MACE-MPA-0 (machine-learned potential) run on MgHgTe₂ [C2/m, #12] (remark: without LO-TO splitting) finished: ω_max(Γ) = 208 cm⁻¹